First-principles data

Formula, Space group, System, Functional, Remark, Result
YTa(AsO₄)₂(SO₄), Cc, -, hybrid DFT (HSE06), -, theoretical minimum direct band gap 5.18 eV; theoretical energy gap including spin-orbit interaction 5.10 eV
Ca₂TiSnSi₂O₁₀, P1̄, at 300 K, DFT (r2SCAN), -, frequency at 50% cumulative lattice thermal conductivity 95 cm-1; frequency at 90% cumulative lattice thermal conductivity 347 cm-1
Pt2AgIn4, R-3m, -, DFT (r2SCAN), -, volume per atom 22 Å³/atom
K₆NiSi₂O₈, P1̄, -, r²SCAN+U shifted to the HSE06 gap, -, "n(589 nm) at 38° from the b axis 1.58; n (λ = 589 nm, E at 37° to a) 1.58; refractive index n for 589 nm light polarised at 45° to the c axis 1.65"
neodymium aluminum oxide (NdAlO₃), R3̄c, valence-band holes, r²SCAN with spin–orbit coupling, -, max. power factor/τ (T = 300 K) 31 ×10¹⁰ W/(m K² s); max. power factor/τ (T = 600 K) 56 ×10¹⁰ W/(m K² s); max. power factor/τ (T = 900 K) 70 ×10¹⁰ W/(m K² s)
UNiGa₅, P4/mmm, -, DFT-LDA, not the ground state, total magnetic moment per atom 0.0 Bohr magnetons per atom
In(SeO₃)F, P2₁/m, -, r²SCAN shifted to the HSE06 gap, -, "E_onset (direct absorption, α = 1/μm) 5.26 eV; theoretical absorption onset relative to the band gap 0.80 eV; E_onset (direct absorption, α = 10/μm) 5.77 eV; linear absorption coefficient (direct transitions, 589 nm) 0.00 per μm; photovoltaic efficiency limit of a 0.5 μm film from direct optical transitions 0.0 %"
Hg2As3Br, C2/c, -, r²SCAN+rVV10, -, hole effective mass along a direction 6° from [101] 0.47 m0; hole effective mass along a direction 6° from [101̄] 0.85 m0; hole effective mass along b 1.0 m0
CuAuS₄, P2/c, -, DFT (r2SCAN), -, phonon free energy at 50 K 40 meV per atom; phonon free energy at 100 K 36 meV per atom; phonon free energy at 200 K 20 meV per atom; phonon free energy at 298 K -7 meV per atom; phonon free energy at 600 K -129 meV per atom; phonon free energy at 1000 K -349 meV per atom
NaBaPuCl₆, P3̄1c, -, r²SCAN+U, -, volume magnetization μ0M 0.20 T
Sr₃Ge₂O₇, I4/mmm, at 300 K, DFT (r2SCAN), -, cutoff frequency for 50% of the phonon heat transport in 100 nm grains 110 cm-1; cutoff frequency for 90% of the phonon heat transport in 100 nm grains 357 cm-1
SrTiF6, R-3, -, mBEEF, -, formation enthalpy -3.9 eV/atom